compound & space group & functional & remark & highest phonon wavenumber at q = 0 (without LO–TO splitting) [cm^-1] \\
\hline
Nb1 Pd1 Ta1 & P4/nmm & PET-MAD-S 1.6 (machine-learned potential) & without LO-TO splitting & 194 \\
Ag2 O4 Si1 Zn1 & Pc & DFT (PBEsol) & without LO-TO splitting & 900 \\
Mg7 Mn5 O12 & P3m1 & r²SCAN+U & without LO-TO splitting & 676 \\
As2 Au4 Mg1 & P4$_{2}$/mnm & MACE-MPA-0 (machine-learned potential) & without LO-TO splitting & 263 \\
Ge1 In1 O6 Sb1 & P4$_{2}$nm & r2SCAN meta-GGA & without LO-TO splitting & 802 \\
titanium orthosilicate & P6$_{3}$mc & MACE-MPA-0 (machine-learned potential) & without LO-TO splitting & 1063 \\
BiBO3 & P21/c & r²SCANh & without LO-TO splitting & 1288 \\
Al1 C2 Hf1 & P4/mmm & PET-MAD-S 1.6 (machine-learned potential) & without LO-TO splitting & 716 \\